Computed values

| compound | symmetry | system | method | remark | net magnetic moment μ [μB/atom] |
|---|---|---|---|---|---|
| TiH | F4̄3m, No. 216 | - | r2SCAN+rVV10 | - | 0.0 |
| MoSn2S2Se4 | C2/m | - | DFT-HSE06 | - | 0.2 |
| CaIrF₆·2H₂O | P2₁/c, No. 14 | - | DFT-r2SCAN | - | 0.0 |
| YPtCrO₅ | P2₁2₁2₁, No. 19 | - | r2SCAN+U | the magnetic order is undecided | 0.4 |
| Cu₄FeSi₂S₇ | C2, No. 5 | - | DFT (LDA) | not the ground state | 0.3 |
| Zn₄InAsSe₄ | P1, No. 1 | - | r2SCAN+rVV10 | - | 0.0 |
| Ni₃N | P6̄m2, No. 187 | in the Mn₃N lattice | DFT-PBEsol | - | 0.1 |
| UNi₂Ge₂ | I4/mmm, No. 139 | - | DFT-HSE06 | not the ground state | 0.4 |
| CuMn3Cr8Se16 | R3m | - | DFT-r2SCAN | - | 1.4 |
| Ba₄AgAsI₂ | P2/m, No. 10 | - | r2SCAN+rVV10 | - | 0.1 |
| MgMn5O8 | I-4m2 | - | r2SCAN+rVV10 | the magnetic order is undecided | 0.4 |
| monoclinic NaSbS₂ | - | - | r2SCAN+rVV10 | - | 0.0 |